DFT results

Compound & Symmetry & Functional & Remark & Bulk-to-shear modulus ratio & Longitudinal sound velocity vL [km/s] & Sound velocity vT (shear mode) [km/s] & Average sound velocity [km/s] & Debye temperature θD [K] & Lower limit of lattice thermal conductivity [W/m·K] \\
\hline
C₁₀H₆Cl₂N₂S₂ & P1̄, #2 & r2SCAN+rVV10 & - & 2.11 & 3.51 & 1.89 & 2.11 & 273 & 0.77 \\
ZnPd₂CaSr & Imm2, #44 & r2SCAN meta-GGA & metallic, and in good metals electrons carry most of the heat & 2.32 & 4.03 & 2.11 & 2.36 & 249 & 0.57 \\
Sn₂PdFeTa₂ & I4̄2d, #122 & r2SCAN meta-GGA & - & 2.21 & 4.92 & 2.61 & 2.92 & 327 & 0.80 \\
PdRhZr₂ & Amm2, #38 & r2SCAN meta-GGA & metallic, and in good metals electrons carry most of the heat & 4.52 & 4.80 & 1.98 & 2.25 & 253 & 0.70 \\
NbSr₂O₃N & Cmcm, #63 & r2SCAN meta-GGA & - & 1.83 & 6.58 & 3.70 & 4.12 & 499 & 1.3 \\
MnCoS₃ & P1̄, #2 & r2SCAN meta-GGA & - & 1.67 & 4.95 & 2.85 & 3.17 & 371 & 0.92 \\
Ca3Ga2Sn4 & C2/m & r2SCAN meta-GGA & metallic, and in good metals electrons carry most of the heat & 2.42 & 3.68 & 1.90 & 2.13 & 211 & 0.46 \\
RuMnSrP₂ & I4̄m2, #119 & r2SCAN meta-GGA & metallic, and in good metals electrons carry most of the heat & 1.91 & 4.96 & 2.75 & 3.07 & 347 & 0.84 \\